Crystal & Symmetry & Method & Cell volume V (8 atoms) [Å³] \\
\hline
CNOF5 & P1 & r2SCAN+rVV10 & 105.7 \\